First-principles data

crystal  space group  functional  remark  result
erbium tantalate (ErTaO4)  P2/c  HSE06  -  ε_inf 4.11; index of refraction 2.03; birefringence 0.081; reflectance in the transparent region below the gap 0.115; electronic polarizability volume 8.73 Å³ per formula unit
CaVPt2Sn  I-4m2  PET-OMat-S (machine-learned potential)  without LO-TO splitting  top zone-centre optical mode 205 1/cm